Q: What does DFT-r2SCAN give for SrPd3AgAu (space group P-6m2, no. 187)?
A: The shear modulus G is 44.9 GPa, the Young's modulus E is 118 GPa, the Poisson's ratio σ is 0.32, the ρ is 10 g/cc, the bulk modulus is 105 GPa and the universal anisotropic index is 0.16.

Q: What does DFT-r2SCAN give for La4Ru2Ag5 (space group P2/m, no. 10)?
A: The CIELAB lightness is 79, the CIELAB a* is -1, the b* coordinate in CIELAB colour space is 3 and the CIE 1976 a,b chroma is 3.

Task: estimate the r²SCAN+rVV10 result for C18H14Cl2N2O2 (space group P-1, no. 2).
Answer: minimum C–Cl interatomic distance 1.73 Å

Q: What does DFT-r2SCAN give for Bi4As3 (space group R-3m)?
A: The lattice parameter a is 4.189 Å and the unit cell dimension c is 38.65 Å.

Q: What does DFT-r2SCAN give for Y5Ru (space group C2/m)?
A: The shear modulus G is 27.5 GPa, the Young's modulus E is 69.3 GPa, the Poisson's ratio σ is 0.26, the ρ is 5.22 g/cc, the bulk modulus is 47.3 GPa and the universal anisotropic index is 0.42.

Q: What does r²SCAN+U give for Cu3GeO4 (space group I-42m, no. 121)?
A: The solar energy absorption of an opaque layer is 83 %, the luminous transmittance T_lum for a 10 nm thin film is 87 %, the spectral width of the indefinite-permittivity range is 0.00 eV and the average interband contribution to Im(ε) in the 800–2500 nm range is 6.5.

Task: estimate the DFT-r2SCAN result for Sr2Pt3AgSi4 (space group P-4m2).
Answer: Fermi-level DOS projected onto Sr 4d orbitals (per eV per Sr atom) 0.42, Fermi-level DOS projected onto Pt 5d orbitals (per eV per Pt atom) 0.27, Fermi-level DOS projected onto Ag 4d orbitals (per eV per Ag atom) 0.10 and Fermi-level DOS projected onto Si 3p orbitals (per eV per Si atom) 0.46

Q: What does DFT-r2SCAN give for Pd4PtAu4 (space group I4/mmm, no. 139)?
A: The average Pd Bader charge is 0.09 e, the average Pt Bader charge is -0.15 e and the average Au Bader charge is -0.05 e.

Task: estimate the DFT-r2SCAN result for K2SeBr2F4 (space group I4/mmm, no. 139).
Answer: in-plane electron effective mass m*ab 23 mₑ and effective electron mass in the c direction 0.16 mₑ

Q: What does rVV10 give for a sheet of MoSSe (space group R3m) (1 layer) (remark: doubtful)?
A: The valence band maximum below the vacuum level is 6.15 eV.

Task: estimate the DFT-r2SCAN result for Li4Zn(NH2)6 (space group C2221, no. 20).
Answer: static dielectric constant 5.0

Q: What does DFT-r2SCAN give for BaBiO2Cl (space group Cmcm, no. 63)?
A: The elastic constant C11 is 92.8 GPa, the elastic constant C12 is 22.8 GPa, the elastic constant C13 is 25.8 GPa, the elastic constant C22 is 48.4 GPa, the elastic constant C23 is 22.8 GPa and the elastic constant C33 is 127 GPa.